Simulation summary

derived from the Bethe-Salpeter equation (on r²SCAN's bands, from G0W0's gap), with any spin-orbit correction gives NbNa3O4 (P2/c, no. 13) (gap: G0W0) a first bright exciton energy with spin-orbit correction of 4.76 eV.